First-principles data

SrSO$_{4}$ (space group P6$_{4}$22, hexagonal), at 600 K by r²SCAN => C$_{V}$/V 2.13 MJ/(m³ K)
ordered K$_{0.2}$Na$_{0.8}$F (space group R-3m, rhombohedral) by HSE06 (remark: without LO-TO splitting) => highest phonon wavenumber at q = 0 (without LO–TO splitting) 377 cm-1
PrBi$_{2}$O$_{4}$I (space group P4/mmm, tetragonal) by r²SCAN => average phonon frequency of the Pr atoms 140 cm-1, average phonon frequency of the Bi atoms 106 cm-1, average phonon frequency of the O atoms 367 cm-1, average phonon frequency of the I atoms 69 cm-1
hcp Co, migration of the Ti$_{\mathrm{Co}}$–Va$_{\mathrm{Co}}$ pair by r²SCAN (remark: In r2SCAN this host's supercell distorts by itself, as its close-packed layers shift by about 0.02 Å into pairs, which gains about 0.3 eV) => three-dimensional migration energy 0.92 eV, activation energy for diffusion 2.57 eV [expt.: Co (phase not stated): activation energy of diffusion = 280.5 kJ/mol, or 2.907 eV (for Ti, 1173 to 1413 K, chemical diffusion, 4-8 at% Ti)]
ε-VO(PO$_{4}$) (space group Cc, monoclinic), (010) slab, half a plane of O termination above V by r²SCAN => surface energy 0.93 J/m2
Lu$_{3}$AlO$_{6}$ (space group R-3, rhombohedral) by r2SCAN with spin–orbit coupling => magnitude of the valence-band spin splitting 0.00 meV, valence-band spin-splitting coefficient α 0.00 eV Å, conduction-band spin splitting Δ$_{c}$ 0.00 meV, conduction-band spin-splitting constant α 0.00 eV Å
Re(0001) on top of HfO$_{2}$(111) (baddeleyite type) by r2SCAN+rVV10 => interface spacing 1.92 Å
P6422 TaSi2(0001) on R-3m PtCoO2(0001) by r2SCAN+rVV10 => W$_{sep}$ 6.88 J/m2, minimum distance across the interface d$_{min}$ 2.43 Å, contact potential difference V$_{CPD}$ -0.88 eV
NiPd$_{2}$B (space group Pmma, orthorhombic) by r²SCAN => intensity reflection coefficient at 450 nm 54 %, intensity reflection coefficient at 550 nm 61 %, intensity reflection coefficient at 633 nm 61 %, intensity reflection coefficient at 650 nm 62 %
AgPbInF$_{6}$ (space group P4$_{2}$nm, tetragonal) by r²SCAN => EFG tensor eigenvalue V$_{zz}$ for Ag 3.70 ×10²¹ V/m², silver electric field gradient (EFG) asymmetry parameter 0.83, EFG tensor eigenvalue V$_{zz}$ for Pb 8.97 ×10²¹ V/m², lead electric field gradient (EFG) asymmetry parameter 0.08, EFG tensor eigenvalue V$_{zz}$ for In -3.51 ×10²¹ V/m², indium electric field gradient (EFG) asymmetry parameter 0.91
PdAgSn (space group P4/nmm, tetragonal) by r²SCAN => lightness (L*) 79, a* 5, colour coordinate b* 0.00, chroma C* 5
a-Te$_{0.73}$As$_{0.27}$ by r2SCAN with HSE06's shift (remark: a learned potential made the glass) => refractive index at 1550 nm 4.617
Sr$_{2}$Sn (space group Pnma, orthorhombic), substitutional vanadium on the strontium site, site 4c at 0.15 0.25 0.57, in the growth that favours it most by r2SCAN with HSE06 band edges => defect formation energy ΔH$_{D}$,q (q = -3, E$_{F}$ = E$_{V}$) 4.28 eV
Ba$_{2}$CaUO$_{6}$ (space group P2$_{1}$/c, monoclinic) by r²SCAN => average LO phonon energy 51 meV
FrGdTe$_{4}$ (space group P4/nbm, tetragonal) by r2SCAN+rVV10 => computed E$_{g}$ (direct) 0.63 eV, computed band gap including spin-orbit coupling 0.43 eV
UCu$_{2}$P$_{2}$ (11-20) (space group P-3m1, trigonal), 3.8 Å film by PBEsol => largest single-site spin moment (m$_{max}$) 1.849 Bohr magnetons